Task: estimate the r²SCAN result for BaAuAs (0001) (space group P63/mmc, #194) (remark: on (0001), next to Ba).
Answer: r2SCAN activation energy for CO2 dissociation from the gas phase 0.011 eV, kinetic barrier to dissociation of surface-bound CO2 with the r2SCAN meta-GGA 1.04 eV, r²SCAN transition state energy for dissociative chemisorption of CO2 0.01 eV and r2SCAN energy of CO2 fragments coadsorbed on neighboring sites -0.01 eV